Calculations on Ga4Se3S (Pm) with HSE06+D3 yield an energy relative to the Cm order with 39% unlike pairs of 0.225 meV/atom.